{"compound": "TiSi₃O₈", "space_group": "Cmmm, No. 65", "method": "MACE-MPA-0 (machine-learned potential)", "cell volume (24 atoms) [Å³]": 207.0}
{"compound": "AlIn₃N₂As₂", "space_group": "P3m1, No. 156", "method": "MS0", "cell volume (8 atoms) [Å³]": 160.0}
{"compound": "In₂AsN", "space_group": "P4/mmm, No. 123", "method": "DFT-r2SCAN", "cell volume (4 atoms) [Å³]": 72.56}
{"compound": "NaAlS2", "space_group": "R-3m", "method": "r²SCAN+D3(BJ)", "cell volume (hexagonal axes, Z = 3) [Å³]": 209.1}
{"compound": "Ga₂V₃", "space_group": "P4/mbm, No. 127", "method": "PET-OMat-S (machine-learned potential)", "cell volume [Å³]": 143.6, "number of formula units Z": 2}
{"compound": "In₂TeSe", "space_group": "P3m1, No. 156", "method": "PBEsol+D3", "cell volume [Å³]": 245.1, "number of formula units Z": 2}
{"compound": "PtIr₂Cr₃Zr₆", "space_group": "Cmmm, No. 65", "method": "DFT-PBEsol", "cell volume [Å³]": 407.3, "number of formula units Z": 2}
{"compound": "Zr2RuNiBi2", "space_group": "I-42d", "method": "DFT-r2SCAN", "cell volume (24 atoms) [Å³]": 507.0}
{"compound": "bcc SF₆", "space_group": "Im3̄m, No. 229", "method": "optB86b-vdW", "cell volume (Z = 2) [Å³]": 197.5}
{"compound": "spinel MnCr2S4", "space_group": "Fd-3m", "method": "DFT-r2SCAN", "cell volume [Å³]": 1032, "number of formula units Z": 8, "volume per atom [Å³]": 18.42}
{"compound": "SnTiHf₄Si₂O₁₆", "space_group": "P4̄m2, No. 115", "method": "DFT (LDA)", "cell volume (Z = 1) [Å³]": 272.4}
{"compound": "Ti₂Sb", "space_group": "P6₃/mmc, No. 194", "method": "SevenNet-0 (machine-learned potential)", "cell volume [Å³]": 110.4, "number of atoms in the cell": 6}
{"compound": "AuNp2I8", "space_group": "P-1", "method": "r²SCAN+rVV10", "cell volume (Z = 1) [Å³]": 458.6}
{"compound": "PtCo₈", "space_group": "I4/mmm, No. 139", "method": "r²SCAN+rVV10", "cell volume [Å³]": 203.4, "number of formula units Z": 2}
{"compound": "Cd8SeTe7", "space_group": "Pmm2", "method": "DFT-PBEsol", "cell volume [Å³]": 534.8, "number of atoms in the cell": 16}
{"compound": "Zr2GeSiTe8", "space_group": "Pmmm", "method": "DFT-PBEsol", "cell volume [Å³]": 372.3, "number of formula units Z": 1}
{"compound": "NiPt4Cu", "space_group": "P4/mmm", "method": "DFT-r2SCAN", "cell volume [Å³]": 83.76, "number of formula units Z": 1}
{"compound": "Al₂Sr₃O₆", "space_group": "R32, No. 155", "method": "DFT-r2SCAN", "cell volume (hexagonal axes) [Å³]": 1531, "number of formula units Z": 9}
{"compound": "Pb2Sn4Zn2SeS7", "space_group": "P1", "method": "PET-OMAD-S (machine-learned potential)", "cell volume [Å³]": 389.1, "number of atoms in the cell": 16}
{"compound": "Rb2NiCl5", "space_group": "I4mm", "method": "PET-OMat-S (machine-learned potential)", "cell volume [Å³]": 495.1, "number of formula units Z": 2}
{"compound": "AlMg₂NaB₄", "space_group": "P6₃/mmc, No. 194", "method": "DFT-r2SCAN", "cell volume [Å³]": 202.2, "number of atoms in the cell": 16, "volume per atom [Å³]": 12.64}
{"compound": "MgHf2O5", "space_group": "Cmcm", "method": "DFT-PBEsol", "cell volume [Å³]": 418.0, "number of formula units Z": 4, "volume per atom [Å³]": 13.06}
{"compound": "MoWB4", "space_group": "R3m", "method": "DFT-r2SCAN", "cell volume (hexagonal axes) [Å³]": 164.6, "number of formula units Z": 3}
{"compound": "Mg26GeSe27", "space_group": "F-43m", "method": "HSEsol", "cell volume (Z = 4) [Å³]": 5629}